hexagonal SrNiO3 (P63/mmc)
functional: r²SCAN+U
total spin moment per formula unit: 0.00 μB

Li2RhAl (Fm-3m)
functional: r2SCAN
net magnetic moment: 0.00 μB/formula unit

Hf₅CoAs₃ (Pnma)
functional: r2SCAN
net moment: 0.00 μB/formula unit

WTaFe2 (Fm-3m)
functional: PBE
remark: another spin order may be lower
total spin moment per formula unit: 2.80 μB

CaLa₂ZrSe₆ (Pnnm)
functional: r2SCAN
total spin moment: 0.00 μB per formula unit

NpCuTe₂ (P2₁/c)
functional: PBEsol
magnetic moment per formula unit: 4.0 μB

Rh₇Co (Fm-3m)
functional: r2SCAN
remark: not the ground state
magnetic moment: 3.95 μB/formula unit

Tl3LaIn6Sn6Te18 (R32)
functional: r²SCAN+rVV10
magnetic moment: 0.00 μB/formula unit

Ba3ScFe2O9 (P-3m1)
functional: r2SCAN
magnetic moment per formula unit: 7.00 μB

Ta₁₀S₂₁ (Pmma)
functional: r²SCAN+rVV10
magnetic moment: 0.00 μB/formula unit

Sc₅Se₄ (I4/m)
functional: r2SCAN
remark: the magnetic order is undecided
total magnetic moment per formula unit: 0.00 μ_B

Cs₂MnH₆ (Fm-3m)
functional: HSE06
remark: another spin order may be lower
net magnetic moment: 3.00 μB per formula unit

Eu₂HfO₄ (Cmce)
functional: r2SCAN
total magnetic moment: 14.0 μB/formula unit

TiVMo₂O₆ (R3)
functional: r²SCAN+U+rVV10
net magnetic moment: 0.00 μB per formula unit

Hf₂FeRh₅B₂ (P4/mbm)
functional: PBE
remark: another spin order may be lower
total magnetic moment per formula unit: 3.77 μB

CoCu₅ (C2/m)
functional: LDA
remark: other calculations of this phase find no net moment
total spin moment: 1.29 μB/formula unit

TiMnGe (P-62m)
functional: r2SCAN
magnetic moment per formula unit: 2.6 μB

Li₃Fe₃OF₇ (Cc)
functional: r2SCAN
magnetic moment: 0.00 μB/formula unit

MnBiSbTe₄ (R3m)
functional: HSE03
remark: another spin order may be lower
total magnetic moment: 5.00 μB/formula unit

AgInGeSe₄ (Pnma)
functional: r2SCAN
total spin moment per formula unit: 0.00 μB

Tl2MgTe4 (R-3m)
functional: optB86b-vdW
total spin moment per formula unit: 0.00 μB

Ba₂LaFeO₆ (Fm-3m)
functional: PW91+U
remark: other calculations of this phase find no net moment
magnetic moment: 3.0 μB/formula unit

CsCdInF₆ (Imma)
functional: r2SCAN
net magnetic moment: 0.00 μB per formula unit

NbFeCoIr (Pmmm)
functional: r2SCAN
total magnetic moment per formula unit: 2.77 μB